| Crystal | Space group | Functional | Remark | Result |
|---|---|---|---|---|
| orthorhombic AgCu₂AsS₄ | Pmn2₁, No. 31 | r²SCAN | - | cell volume (16 atoms) 311.0 Å³ |
| tetragonal Nb₅VSb₂ | P-4m2, No. 115 | r²SCAN | - | cell volume 143.0 Å³; number of atoms in the cell 8 |
| Mg2Ni5ZnB | I4/mmm | r²SCAN | - | unit cell volume 417.6 Å³; number of atoms in the cell 36 |
| trigonal HfMoTiN₃ | P-3m1, No. 164 | r²SCAN | - | volume of the unit cell 124.9 Å³; number of formula units Z 2; volume per atom 10.41 Å³ |
| rhombohedral CuInGaO₄ | R3m, No. 160 | r²SCAN | - | volume of the conventional unit cell (hexagonal axes, Z = 3) 242.3 Å³; volume per atom 11.54 Å³ |
| tetragonal Zr₂Ge₂TeO | P4mm, No. 99 | MACE-MPA-0 (machine-learned potential) | - | unit cell volume 112.0 Å³; number of atoms in the cell 6 |
| triclinic FeSnF₆ | P-1, No. 2 | r2SCAN+U | - | unit cell volume (Z = 1) 109.9 Å³ |
| Cd6Mg2Se5Te3 | P3m1 | GGA-PBEsol | - | volume of the conventional unit cell 479.9 Å³; number of atoms in the cell 16 |
| tetragonal GeSc₂Te₄ | I-4m2, No. 119 | PET-MAD-S 1.6 (machine-learned potential) | - | cell volume (Z = 2) 413.4 Å³ |
| monoclinic Ti₃SiGe₅ | C2, No. 5 | HSE | - | unit-cell volume 275.8 Å³; number of atoms in the cell 18; volume per atom 15.32 Å³ |
| tetragonal Ba₂CoPtN | P4/mmm, No. 123 | HSE | not the ground state; doubtful | unit cell volume 112.6 Å³; number of formula units Z 1 |
| PbGeCO | P3m1 | rev-vdW-DF2 | - | unit cell volume 65.00 Å³; number of atoms in the cell 4 |
| trigonal HfO₂ | P3₁21, No. 152 | GGA-PBE | - | conventional cell volume (9 atoms) 220.2 Å³; volume per atom 24.46 Å³ |
| Zr5Sn3C | P63/mcm | r2SCAN+rVV10 | - | volume of the conventional unit cell 360.7 Å³; number of atoms in the cell 18 |
| orthorhombic RbCuCaS₂ | Cmme, No. 67 | PET-OMAD-S (machine-learned potential) | - | unit cell volume (Z = 4) 561.5 Å³ |
| LaB6 | Pm-3m | B3LYP | - | unit cell volume 72.24 Å³; number of formula units Z 1; volume per atom 10.32 Å³ |